Calculated properties

Compound, Space group, Theory, Remark, Result
C20H8O6, I41md, r2SCAN+rVV10 shifted to the HSE06 gap, -, calculated onset above band gap 0.03 eV; onset of direct absorption at 10 per μm 3.03 eV; direct absorption at 589 nm 0.00 per μm; efficiency of an ideal solar cell 0.5 μm thick by direct absorption 8.3 %
CuRbBr2F, P21/m, r2SCAN+rVV10 shifted to the HSE06 gap, -, calculated onset above band gap 0.01 eV; direct absorption at 589 nm 0.00 per μm; efficiency of an ideal solar cell 0.5 μm thick by direct absorption 16.7 %
CaIn2As2, P63/mmc, r2SCAN+rVV10 shifted to the HSE06 gap, -, calculated onset above band gap 0.28 eV; onset of direct absorption at 10 per μm 2.39 eV; direct absorption at 589 nm 6.6 per μm; efficiency of an ideal solar cell 0.5 μm thick by direct absorption 14.2 %
NbMnMg30O32, P4/mmm, r2SCAN+U shifted to the HSE06 gap, -, calculated onset above band gap 1.10 eV; onset of direct absorption at 10 per μm 6.51 eV; direct absorption at 589 nm 0.00 per μm; efficiency of an ideal solar cell 0.5 μm thick by direct absorption 0.6 %
Nb3SBr4Cl3, P3m1, r2SCAN+rVV10 shifted to the HSE06 gap, -, calculated onset above band gap 0.00 eV; onset of direct absorption at 10 per μm 1.88 eV; direct absorption at 589 nm 7.6 per μm; efficiency of an ideal solar cell 0.5 μm thick by direct absorption 27.5 %
Ca4MnN4, P-1, r2SCAN shifted to the HSE06 gap, -, calculated onset above band gap 0.06 eV; onset of direct absorption at 10 per μm 2.06 eV; direct absorption at 589 nm 16 per μm; efficiency of an ideal solar cell 0.5 μm thick by direct absorption 31.7 %
Sn2Bi2S5, P-3m1, r2SCAN shifted to the HSE06 gap + spin-orbit coupling, -, calculated onset above band gap 0.19 eV; onset of direct absorption at 10 per μm 1.06 eV; direct absorption at 589 nm 33 per μm; efficiency of an ideal solar cell 0.5 μm thick by direct absorption 6.2 %
Ca4GeN4, P21/c, r2SCAN shifted to the HSE06 gap, -, calculated onset above band gap 0.09 eV; onset of direct absorption at 10 per μm 3.40 eV; direct absorption at 589 nm 0.00 per μm; efficiency of an ideal solar cell 0.5 μm thick by direct absorption 11.0 %
SrSc2Te4, Pnma, r2SCAN+rVV10 shifted to the HSE06 gap, -, calculated onset above band gap 0.53 eV; onset of direct absorption at 10 per μm 2.08 eV; direct absorption at 589 nm 11 per μm; efficiency of an ideal solar cell 0.5 μm thick by direct absorption 19.3 %
CrVP4O14, P1, r2SCAN+U shifted to the HSE06 gap, -, calculated onset above band gap 0.19 eV; onset of direct absorption at 10 per μm 2.08 eV; direct absorption at 589 nm 15 per μm; efficiency of an ideal solar cell 0.5 μm thick by direct absorption 22.7 %
AlGa2MnS6, C2/c, r2SCAN shifted to the HSE06 gap, -, calculated onset above band gap 0.13 eV; onset of direct absorption at 10 per μm 2.31 eV; direct absorption at 589 nm 8.5 per μm; efficiency of an ideal solar cell 0.5 μm thick by direct absorption 26.2 %
OsRaF6, R-3m, r2SCAN shifted to the HSE06 gap, -, calculated onset above band gap 0.08 eV; onset of direct absorption at 10 per μm 6.72 eV; direct absorption at 589 nm 0.00 per μm; efficiency of an ideal solar cell 0.5 μm thick by direct absorption 4.1 %
Nb2Se9, P-1, r2SCAN+rVV10 shifted to the HSE06 gap, -, calculated onset above band gap 0.08 eV; onset of direct absorption at 10 per μm 2.27 eV; direct absorption at 589 nm 6.7 per μm; efficiency of an ideal solar cell 0.5 μm thick by direct absorption 29.0 %
RbLi2VS4, Ama2, r2SCAN+rVV10 shifted to the HSE06 gap, -, calculated onset above band gap 0.20 eV; onset of direct absorption at 10 per μm 3.03 eV; direct absorption at 589 nm 0.00 per μm; efficiency of an ideal solar cell 0.5 μm thick by direct absorption 8.2 %
AgKRb2O, P4/mmm, r2SCAN+rVV10 shifted to the HSE06 gap, -, calculated onset above band gap 0.10 eV; onset of direct absorption at 10 per μm 2.62 eV; direct absorption at 589 nm 8.8 per μm; efficiency of an ideal solar cell 0.5 μm thick by direct absorption 29.6 %
WTl2Cl6, I4/mmm, r2SCAN+U+rVV10 shifted to the HSE06 gap, -, calculated onset above band gap 1.48 eV; onset of direct absorption at 10 per μm 2.75 eV; direct absorption at 589 nm 0.00 per μm; efficiency of an ideal solar cell 0.5 μm thick by direct absorption 5.0 %
NdPr4N5, I4, r2SCAN shifted to the HSE06 gap, 4f levels left out, calculated onset above band gap 0.01 eV; onset of direct absorption at 10 per μm 1.26 eV; direct absorption at 589 nm 26 per μm; efficiency of an ideal solar cell 0.5 μm thick by direct absorption 21.3 %
In2ReH5, I4mm, r2SCAN+rVV10 shifted to the HSE06 gap, -, calculated onset above band gap 0.44 eV; onset of direct absorption at 10 per μm 2.65 eV; direct absorption at 589 nm 0.70 per μm; efficiency of an ideal solar cell 0.5 μm thick by direct absorption 15.0 %
Ba3Al2Bi4, C2/c, r2SCAN shifted to the HSE06 gap + spin-orbit coupling, -, calculated onset above band gap 0.05 eV; onset of direct absorption at 10 per μm 1.19 eV; direct absorption at 589 nm 34 per μm; efficiency of an ideal solar cell 0.5 μm thick by direct absorption 6.9 %
MnFeF5·2H2O, Imma, r2SCAN+U shifted to the HSE06 gap, -, calculated onset above band gap 0.09 eV; onset of direct absorption at 10 per μm 2.79 eV; direct absorption at 589 nm 0.00 per μm; efficiency of an ideal solar cell 0.5 μm thick by direct absorption 8.6 %
CuCmOTe, P4/nmm, r2SCAN shifted to the HSE06 gap, -, calculated onset above band gap 0.14 eV; onset of direct absorption at 10 per μm 2.92 eV; direct absorption at 589 nm 0.00 per μm; efficiency of an ideal solar cell 0.5 μm thick by direct absorption 14.3 %
RuGdO4, C2/c, r2SCAN shifted to the HSE06 gap, -, calculated onset above band gap 0.07 eV; onset of direct absorption at 10 per μm 2.62 eV; direct absorption at 589 nm 0.00 per μm; efficiency of an ideal solar cell 0.5 μm thick by direct absorption 15.9 %
Tl3K5O, Cmcm, r2SCAN shifted to the HSE06 gap, -, calculated onset above band gap 0.40 eV; onset of direct absorption at 10 per μm 1.06 eV; direct absorption at 589 nm 66 per μm; efficiency of an ideal solar cell 0.5 μm thick by direct absorption 4.5 %
MoW3Se6S2, P3m1, r2SCAN+rVV10 shifted to the HSE06 gap, -, calculated onset above band gap 0.90 eV; onset of direct absorption at 10 per μm 2.14 eV; direct absorption at 589 nm 9.6 per μm; efficiency of an ideal solar cell 0.5 μm thick by direct absorption 11.4 %
NbCs2IBr5, I4mm, r2SCAN+rVV10 shifted to the HSE06 gap, -, calculated onset above band gap 0.38 eV; onset of direct absorption at 10 per μm 1.63 eV; direct absorption at 589 nm 0.00 per μm; efficiency of an ideal solar cell 0.5 μm thick by direct absorption 11.0 %
CaMg2BiP, P3m1, r2SCAN+rVV10 shifted to the HSE06 gap, -, calculated onset above band gap 0.63 eV; onset of direct absorption at 10 per μm 2.21 eV; direct absorption at 589 nm 2.5 per μm; efficiency of an ideal solar cell 0.5 μm thick by direct absorption 18.7 %
HgKF, P4/nmm, r2SCAN+rVV10 shifted to the HSE06 gap, -, calculated onset above band gap 0.31 eV; onset of direct absorption at 10 per μm 1.86 eV; efficiency of an ideal solar cell 0.5 μm thick by direct absorption 20.8 %
Pt2BiLiO4, P4/nmm, r2SCAN shifted to the HSE06 gap + spin-orbit coupling, -, calculated onset above band gap 0.64 eV; onset of direct absorption at 10 per μm 2.10 eV; direct absorption at 589 nm 10 per μm; efficiency of an ideal solar cell 0.5 μm thick by direct absorption 14.9 %
TaCrBa2S6, R-3m, r2SCAN shifted to the HSE06 gap, -, calculated onset above band gap 0.42 eV; onset of direct absorption at 10 per μm 2.12 eV; direct absorption at 589 nm 9.0 per μm; efficiency of an ideal solar cell 0.5 μm thick by direct absorption 20.4 %
C24H18Cl2N4O2, P-1, r2SCAN+rVV10 shifted to the HSE06 gap, -, calculated onset above band gap 0.00 eV; onset of direct absorption at 10 per μm 2.00 eV; efficiency of an ideal solar cell 0.5 μm thick by direct absorption 23.5 %
Bi2ZrCs2, Ibam, r2SCAN shifted to the HSE06 gap + spin-orbit coupling, -, calculated onset above band gap 0.08 eV; onset of direct absorption at 10 per μm 0.88 eV; direct absorption at 589 nm 15 per μm; efficiency of an ideal solar cell 0.5 μm thick by direct absorption 16.2 %
FeCr2SeS3, Imm2, r2SCAN shifted to the HSE06 gap, -, calculated onset above band gap 0.45 eV; onset of direct absorption at 10 per μm 1.83 eV; direct absorption at 589 nm 58 per μm; efficiency of an ideal solar cell 0.5 μm thick by direct absorption 18.6 %